At the r2SCAN+U level, Ba2FeUO6 in Fm-3m, cubic shows a formation enthalpy of -3.05 eV atom⁻¹.
According to PET-OMat-S (machine-learned potential), AuCu4Ag in F-43m, cubic has a formation enthalpy of 0.02 eV atom⁻¹.
At the r²SCAN level, TiMoPt2Al4 in Pmmm, orthorhombic shows a formation enthalpy of -0.64 eV atom⁻¹.
According to r²SCAN, La2AgGa7 in P-4m2, tetragonal has a formation enthalpy of -0.57 eV atom⁻¹.
According to PBEsol, Ca3SrNb2O9 in P-3m1 has a formation enthalpy of -2.86 eV atom⁻¹.
According to N12, ScNi4Cd in F-43m, cubic has a formation enthalpy of -0.38 eV atom⁻¹.
According to r2SCAN+rVV10, CoAgCu4 in P4mm has a formation enthalpy of 0.13 eV atom⁻¹.
According to r2SCAN+rVV10, C12H10N2O5 in P-1, triclinic has a formation enthalpy of -0.26 eV atom⁻¹.